formula & space group & system & theory & remark & result \\
\hline
Zn6Ag5Sc & Immm, No. 71 & - & DFT (r2SCAN) & - & Im ε_inter at ħω = 0.5 eV 80; Im ε_inter at ħω = 0.75 eV 64; Im ε_inter at ħω = 1 eV 57; Im ε_inter at ħω = 1.25 eV 53; Im ε_inter at ħω = 1.5 eV 44; Im ε_inter at ħω = 2 eV 21 \\
B-Nb2O5 & C2/c, No. 15 & Mo substituting for Nb (Mo_Nb) & r2SCAN with HSE06 band edges & further charges may be stable & (+1/0) thermodynamic transition level above the valence band edge 3.15 eV; (+1/0) thermodynamic transition level below the conduction band edge 0.92 eV \\